* MgNb2O6 (magnesium metaniobate) (P4_2/mnm, #136), (100) surface plane, 3 O termination above MgNb2: r²SCAN mean in-plane tensile surface stress -0.2 N/m
* (01-18) delafossite copper tantalum nitride surface (R-3m, #166), N termination above CuTa: r²SCAN mean in-plane tensile surface stress 1.2 N/m